Calculated properties

[r2SCAN with HSE06 band edges] ErKO2 (No. 166), Co replacing Er (remark: further charges may be stable): zero phonon line (electron capture at charge 0) = 3.34 eV, relaxation energy (electron capture at charge 0) = 1.24 eV, mean phonon energy (electron capture at charge 0) = 53 meV, lower bound on the Huang Rhys factor (electron capture at charge 0) = 23.5, classical barrier to nonradiative capture (electron capture at charge 0) = 0.90 eV, emission peak if radiative (electron capture at charge 0) = 2.11 eV
[DFT (r2SCAN)] As2 Rh1 Zr6 (#189): field gradient Vzz (Rh) = 19.0 ×10²¹ V/m², field gradient's asymmetry (Rh) = 0.00, field gradient Vzz (As) = -1.01 ×10²¹ V/m², field gradient's asymmetry (As) = 0.00, quadrupole coupling size (As) = 7.57 MHz, highest NQR line (As) = 3.79 MHz